DFT results

hexagonal Sc2MnSi3 (scandium manganese silicide) (space group P6_3/mmc) by DFT-r2SCAN → distance to the convex hull 98 meV/atom, cohesion energy 4.81 eV/atom, total DOS at the Fermi energy 0.43 per eV per atom, unrenormalised electronic heat capacity coefficient 6.06 mJ/(mol K²), mass density 4.20 g/cc
tetragonal intermetallic CrSn2 (space group I4/mmm) by PBEsol+DMFT → linear specific heat coefficient γ 25.335 mJ/(mol K²)
triclinic intermetallic WRh5Ir4 (space group P1) by DFT-r2SCAN → distance to the convex hull 41 meV/atom, cohesion energy 6.48 eV/atom, total DOS at the Fermi energy 0.96 per eV per atom, unrenormalised electronic heat capacity coefficient 22.6 mJ/(mol K²), mass density 17.31 g/cc, formation energy E_f calculated with spin–orbit coupling (SOC) -0.122 eV/atom
orthorhombic SrRhO3 (strontium rhodium oxide) (space group Cmcm) by DFT-r2SCAN → distance to the convex hull 0.0 meV/atom, cohesion energy 5.00 eV/atom, total DOS at the Fermi energy 0.27 per eV per atom, unrenormalised electronic heat capacity coefficient 3.25 mJ/(mol K²), mass density 6.55 g/cc
monoclinic CsRb2TlCl4 (cesium rubidium thallium chloride) (space group P2/m) by r²SCAN+rVV10 → Cv (T = 50 K) 122.4 J/(mol K), Cv (T = 100 K) 172.0 J/(mol K), Cv (T = 200 K) 192.0 J/(mol K), Cv (T = 298 K) 196.0 J/(mol K), Cv (T = 600 K) 198.4 J/(mol K), Cv (T = 1000 K) 199.2 J/(mol K)
anti-CdI2-type Ti2O by DFT-PBEsol → entropy at 298.15 K 58.20 J/(mol K)
orthorhombic intermetallic Mn2Pd5Au (space group Pbam) by DFT-r2SCAN → distance to the convex hull 5 meV/atom, cohesion energy 4.18 eV/atom, total DOS at the Fermi energy 0.62 per eV per atom, unrenormalised electronic heat capacity coefficient 11.68 mJ/(mol K²), mass density 11.48 g/cc, formation energy E_f calculated with spin–orbit coupling (SOC) -0.384 eV/atom
tetragonal intermetallic HfFe4Al8 (space group I4/mmm) by PBEsol+DMFT → linear specific heat coefficient γ 143.5 mJ/(mol K²)
C1b MnAuSn by DFT-r2SCAN → Cv (T = 50 K) 31.5 J/(mol K), Cv (T = 100 K) 57.0 J/(mol K), Cv (T = 200 K) 69.6 J/(mol K), Cv (T = 298 K) 72.3 J/(mol K), Cv (T = 600 K) 74.1 J/(mol K), Cv (T = 1000 K) 74.7 J/(mol K)
tetragonal intermetallic Ta2NiIr (space group P4/mmm) by DFT-r2SCAN → distance to the convex hull 104 meV/atom, cohesion energy 7.34 eV/atom, total DOS at the Fermi energy 0.71 per eV per atom, unrenormalised electronic heat capacity coefficient 6.72 mJ/(mol K²), mass density 17 g/cc, formation energy E_f calculated with spin–orbit coupling (SOC) -0.424 eV/atom
tetragonal intermetallic MgTiGa2 (space group P4/mmm) by PBEsol+DMFT → linear specific heat coefficient γ 4.284 mJ/(mol K²)
Ce6PuO12 (space group R-3) by r²SCAN+U → distance to the convex hull 0.0 meV/atom, total DOS at the Fermi energy 1.36 per eV per atom, unrenormalised electronic heat capacity coefficient 61.0 mJ/(mol K²), mass density 7.15 g/cc, Fermi-level density of states g(E_F) in the presence of SOC 1.36 per eV per atom
orthorhombic Ti3Co4Ge2Si2 (space group Immm) by DFT-r2SCAN → distance to the convex hull 17 meV/atom, cohesion energy 5.15 eV/atom, total DOS at the Fermi energy 0.45 per eV per atom, unrenormalised electronic heat capacity coefficient 11.7 mJ/(mol K²), mass density 6.70 g/cc
orthorhombic intermetallic La2Mg4CuAg (space group Amm2) by DFT-r2SCAN → distance to the convex hull 4 meV/atom, cohesion energy 2.88 eV/atom, total DOS at the Fermi energy 0.56 per eV per atom, unrenormalised electronic heat capacity coefficient 10.48 mJ/(mol K²), mass density 4.64 g/cc
Cu2HgGeSe3S (space group Cm) by DFT-r2SCAN → distance to the convex hull 11 meV/atom, cohesion energy 3.15 eV/atom, total DOS at the Fermi energy 0.003 per eV per atom, unrenormalised electronic heat capacity coefficient 0.048 mJ/(mol K²), mass density 6.22 g/cc, formation energy E_f calculated with spin–orbit coupling (SOC) -0.319 eV/atom
Mg7SiN6 (space group Ibam) by DFT-r2SCAN → Cv (T = 50 K) 15 J/(mol K), Cv (T = 100 K) 73 J/(mol K), Cv (T = 200 K) 186 J/(mol K), Cv (T = 298 K) 251 J/(mol K), Cv (T = 600 K) 318 J/(mol K), Cv (T = 1000 K) 337 J/(mol K)